{"compound": "Ga4SSe3Te2", "space_group": "R3m", "method": "rVV10", "density of states within about 0.2 eV of the Fermi level [states/eV per atom]": 0.318}
{"compound": "γ-YPS", "system": "Al substitutional on Si (Al_Si), optimal growth conditions for forming the defect", "method": "r2SCAN with HSE06 band edges", "remark": "further charges may be stable", "formation energy with Fermi level at valence band top (charge 0) [eV]": 2.35, "formation energy with Fermi level at valence band top (charge -1) [eV]": 3.52}
{"compound": "Bi4I2Ru", "space_group": "I4/m", "system": "at T = 600 K", "method": "r2SCAN+rVV10", "frequency below which heat is carried (50%) [cm-1]": 18, "frequency below which heat is carried (90%) [cm-1]": 118}
{"compound": "C8H5F2N3S", "space_group": "P2_1/c", "method": "r2SCAN+rVV10 shifted to the HSE06 gap", "refractive index at long wavelengths": 1.89, "electronic permittivity": 3.56, "refractive index at 589 nm": 1.97, "birefringence at long wavelengths": 0.490, "birefringence at 589 nm": 0.596, "Abbe number": 13}